Computed values

At the r2SCAN level, CsCaN3O6 (R3) shows a unit-cell volume (hexagonal axes) of 507.4 Å³, a number of atoms in the cell of 33 and a volume per atom of 15.38 Å³.
According to r²SCAN+rVV10, zinc tin nitride (R3m) has a unit-cell volume (hexagonal axes, Z = 3) of 162.5 Å³.
At the r2SCAN level, Co3NiCu6 (C2) shows a unit-cell volume of 223.3 Å³ and a number of formula units Z of 2.
At the r2SCAN level, Rb3TaSeTe3 (R3m) shows a unit-cell volume (hexagonal axes, 24 atoms) of 1013 Å³.
At the r2SCAN level, silicon carbide (Pmn2_1) shows a unit-cell volume of 251.0 Å³ and a number of formula units Z of 12.
According to PBEsol+U, CdZnTe2 (P-4m2) has a unit-cell volume (4 atoms) of 123.3 Å³.
At the PBEsol level, Co3Ag3In2Bi2 (Pmm2) shows a unit-cell volume (Z = 1) of 190.2 Å³.
According to r2SCAN, InAlRuO6 (P-31c) has a unit-cell volume of 194.4 Å³ and a number of atoms in the cell of 18.